DFT results

crystal & method & remark & Schottky barrier Φ$_{n}$ [eV] & Schottky barrier Φ$_{p}$ [eV] \\
\hline
c-BN(001) with a HfRh$_{3}$ overlayer & r²SCAN with HSE06 band edges & this method failed its lab check & 3.27 & 2.51 \\